When orthorhombic AgPS [Pnma] is calculated with r²SCAN + SOC (remark: The undoped crystal's own electrons and holes change the coefficient by 10 μV/K or more up to 10¹⁹ per cm³ at 600 K and up to 10²⁰ at 900 K, and the second set's often at heavier doping and lower temperature too. Those values, of which some even have their sign reversed, hang on the gap, and on giving electrons and holes the same relaxation time. r2SCAN usually makes a gap too narrow. HSE06 gives these bands a gap of 0.89 eV), the Seebeck coefficient S of the undoped material at 300 K is -38 μV/K, the Seebeck coefficient S of the undoped material at 600 K is -73 μV/K and the Seebeck coefficient S of the undoped material at 900 K is -82 μV/K.